DFT results

DFT-LDA gives Hg2SeTe (P3m1) a volume of the conventional unit cell of 123.1 Å³ and a number of formula units Z of 1.

r2SCAN meta-GGA gives Hf2Pd9Au (P4/mmm) a volume of the conventional unit cell of 189.0 Å³, a number of atoms in the cell of 12 and a volume per atom of 15.75 Å³.

r2SCAN+rVV10 predicts that FeAsO4 (P3_121) has a volume of the conventional unit cell (Z = 3) of 253.8 Å³.

GGA-PBEsol gives GaAl5Sb3As3 (Pm) a volume of the conventional unit cell (12 atoms) of 311.3 Å³.